Computed values

With r²SCAN, we obtain for Al3PtMg [Pnma, No. 62] a cell volume V of 354.6 Å³, a number of formula units Z of 4 and a volume per atom of 17.73 Å³.
With GGA-PBEsol, we obtain for GaPtZr4 [I422, No. 97] a conventional cell volume of 235.9 Å³ and a number of formula units Z of 2.
With GGA-PBEsol, we obtain for MgCd2O3 [Cmc2_1, No. 36] a unit-cell volume (24 atoms) of 350.8 Å³.
Calculations on FeRh4 [R-3m, No. 166] with PET-OMat-S (machine-learned potential) yield a conventional cell volume (hexagonal axes) of 205.4 Å³ and a number of formula units Z of 3.
With r2SCAN+U, we obtain for VCu3O5 [C2/m, No. 12] a cell volume (Z = 4) of 413.6 Å³.
Calculations on OsCrCa2O6 [R-3, No. 148] with r2SCAN+rVV10 yield a unit cell volume (hexagonal axes) of 332.1 Å³ and a number of formula units Z of 3.
With GGA-PBEsol, we obtain for LiBiOSe [P4/nmm] a conventional cell volume of 139.2 Å³ and a number of formula units Z of 2.
With r²SCAN, we obtain for Ti3PbO7 [P2_1/m, No. 11] a unit cell volume (22 atoms) of 268.8 Å³.
Calculations on Zn2STe [R3m] with PET-MAD-S 1.6 (machine-learned potential) yield a cell volume (hexagonal axes, 12 atoms) of 287.2 Å³.
Calculations on ZnCdSe2 [R3m, No. 160] with GGA-PBEsol yield a volume of the unit cell (hexagonal axes) of 604.1 Å³, a number of formula units Z of 6 and a volume per atom of 25.17 Å³.
With r2SCAN+rVV10, we obtain for AlInZnAs2Te [Cm, No. 8] a unit cell volume (12 atoms) of 313.9 Å³ and a volume per atom of 26.16 Å³.
With EAM (force field), we obtain for Mo3W5 [P4/mmm, No. 123] a volume of the conventional unit cell of 127.1 Å³ and a number of atoms in the cell of 8.